Calculated properties

compound  symmetry  functional  states at the Fermi level [per eV per atom]
AgMn$_2$Cl$_6$  P$\bar{3}$1m, #162  r2SCAN+U  0.50
CrRh$_4$  I4/mmm, #139  r²SCAN  1.01
La$_{11}$Ni$_4$In$_9$  Cmmm, #65  r²SCAN  0.61
Ta$_4$ZnC$_2$As  P$\bar{6}$m2, #187  r²SCAN  0.35
La$_4$InSn$_3$  Pmm2, #25  r²SCAN  0.61
CrPt$_9$Sn$_2$  P4/mmm, #123  r²SCAN  0.94
LaY2Mg  Immm  r²SCAN  1.29
Ba$_2$Sn$_4$Bi$_5$  C2/m, #12  r2SCAN+rVV10  0.48
VNiGa  I4mm, #107  r²SCAN  0.71
Pd$_4$CuAg$_3$  I4/mmm, #139  r²SCAN  0.41
YPd$_{12}$In$_3$  P4/mmm, #123  r²SCAN  0.66
Ta$_3$PdN  Cmcm, #63  r²SCAN  0.50
Cu$_2$TeS  P$\bar{4}$m2, #115  r²SCAN  0.57
Hf$_4$Mn$_3$Rh  P2/m, #10  r²SCAN  0.76
CeCrB$_4$  Pbam, #55  r²SCAN  0.62
MgFe$_6$Al$_6$  Immm, #71  r²SCAN  0.31